BaGaSbF (#129); r2SCAN+rVV10; average QTAIM atomic volume of Ba 25.9 Å^3; average QTAIM atomic volume of Ga 20.7 Å^3; average QTAIM atomic volume of Sb 35.6 Å^3; average QTAIM atomic volume of F 15.0 Å^3
K2TlAgBr5 (#36); r2SCAN+rVV10; Ag–Br nearest-neighbor distance 2.61 angstrom; Tl–Br nearest-neighbor distance 2.95 angstrom; K–Br nearest-neighbor distance 3.23 angstrom
Au4AlGe (C2/c); DFT-r2SCAN; D(E_F) 0.33 per eV per atom
amorphous O0.6La0.2Al0.2, Ti_Al defect, ⟨…⟩ over sites; DFT-HSE06 (remark: this method failed its lab check; a learned potential made the glass); Anderson effective correlation energy U for the 0 charge state 1.23 eV
TiIr–AlN(000-1) interface; r2SCAN with HSE06 band edges (remark: this method failed its lab check); Schottky barrier Φ_n 2.36 eV; Schottky barrier Φ_p 3.25 eV
CdAlSiN3 (P21); HSEsol; cell volume per atom 11.1 Å^3/atom
Ba2HgAs2 (#36); r2SCAN+rVV10; magnetization M 0.00 μB/atom
Sb2SeTe2 (#2), ultrathin sheet, 1-layer; r2SCAN+D3(BJ); cleavage energy E_cl 0.32 J m-2